Computed values

Formula & Space group & Functional & Result \\
\hline
AgHgIS & P2$_1$2$_1$2$_1$ & r2SCAN+rVV10 & centroid of the Ag-projected phonon DOS 66 1/cm; centroid of the Hg-projected phonon DOS 67 1/cm; centroid of the S-projected phonon DOS 266 1/cm; centroid of the I-projected phonon DOS 73 1/cm \\
AlGa$_2$N$_3$ & Imm2 & r²SCAN & centroid of the Ga-projected phonon DOS 243 1/cm; centroid of the Al-projected phonon DOS 437 1/cm; centroid of the N-projected phonon DOS 608 1/cm \\
AgF$_6$GaRb$_2$ & Fm-3m & r²SCAN & centroid of the Rb-projected phonon DOS 76 1/cm; centroid of the Ag-projected phonon DOS 98 1/cm; centroid of the Ga-projected phonon DOS 260 1/cm; centroid of the F-projected phonon DOS 253 1/cm \\
BaFGaO$_4$Sr$_2$ & I4/mcm & r²SCAN & centroid of the Ba-projected phonon DOS 100 1/cm; centroid of the Sr-projected phonon DOS 152 1/cm; centroid of the Ga-projected phonon DOS 255 1/cm; centroid of the O-projected phonon DOS 363 1/cm; centroid of the F-projected phonon DOS 244 1/cm \\
Cu$_3$Mn$_4$O$_{12}$Sr & Im-3 & r2SCAN+U & centroid of the Sr-projected phonon DOS 186 1/cm; centroid of the Cu-projected phonon DOS 217 1/cm; centroid of the Mn-projected phonon DOS 314 1/cm; centroid of the O-projected phonon DOS 453 1/cm \\
Ba3FeRu2O9 & P63/mmc & r2SCAN+U & centroid of the Ba-projected phonon DOS 102 1/cm; centroid of the Fe-projected phonon DOS 213 1/cm; centroid of the Ru-projected phonon DOS 251 1/cm; centroid of the O-projected phonon DOS 382 1/cm \\
CuF$_6$V & P-1 & r²SCAN & centroid of the Cu-projected phonon DOS 204 1/cm; centroid of the V-projected phonon DOS 358 1/cm; centroid of the F-projected phonon DOS 309 1/cm \\
P$_2$YbZn$_2$ & P-3m1 & r²SCAN & centroid of the Yb-projected phonon DOS 88 1/cm; centroid of the Zn-projected phonon DOS 136 1/cm; centroid of the P-projected phonon DOS 270 1/cm \\
Ca$_6$HfS$_8$ & Fm-3m & r²SCAN & centroid of the Ca-projected phonon DOS 186 1/cm; centroid of the Hf-projected phonon DOS 110 1/cm; centroid of the S-projected phonon DOS 228 1/cm \\
calcium metasilicate-walstromite & - & r²SCAN & centroid of the Ca-projected phonon DOS 208 1/cm; centroid of the Si-projected phonon DOS 590 1/cm; centroid of the O-projected phonon DOS 496 1/cm \\
tiemannite (mercury selenide) & - & r2SCAN+rVV10 & centroid of the Hg-projected phonon DOS 56 1/cm; centroid of the Se-projected phonon DOS 145 1/cm \\
Ga$_2$MnS$_3$Se & P1 & r²SCAN & centroid of the Mn-projected phonon DOS 162 1/cm; centroid of the Ga-projected phonon DOS 180 1/cm; centroid of the Se-projected phonon DOS 153 1/cm; centroid of the S-projected phonon DOS 256 1/cm \\
I$_2$La$_2$Te & R-3m & r2SCAN+rVV10 & average phonon frequency 93 1/cm; first-moment Debye temperature 178 K; maximum phonon gap width Δω$_{max}$ 11 1/cm; ZPVE 17.3 meV atom⁻¹; gravimetric heat capacity at constant volume (298 K) 0.185 J g⁻¹ K⁻¹ \\
barium metatantalate & P-31m & r²SCAN & centroid of the Ba-projected phonon DOS 85 1/cm; centroid of the Ta-projected phonon DOS 170 1/cm; centroid of the O-projected phonon DOS 452 1/cm \\
Ag2CdZn3Ga2S8 & P1 & r²SCAN & centroid of the Ag-projected phonon DOS 73 1/cm; centroid of the Cd-projected phonon DOS 100 1/cm; centroid of the Zn-projected phonon DOS 143 1/cm; centroid of the Ga-projected phonon DOS 184 1/cm; centroid of the S-projected phonon DOS 266 1/cm \\
GdKNaNbO$_5$ & P4/nmm & r²SCAN & centroid of the K-projected phonon DOS 109 1/cm; centroid of the Na-projected phonon DOS 242 1/cm; centroid of the Gd-projected phonon DOS 122 1/cm; centroid of the Nb-projected phonon DOS 277 1/cm; centroid of the O-projected phonon DOS 408 1/cm \\